Calculated properties

Sr$_2$AgZn$_3$ in Imm2, orthorhombic was studied in r²SCAN, where its volume of the unit cell (12 atoms) equals 306.6 Å³ and its volume per atom equals 25.55 Å³.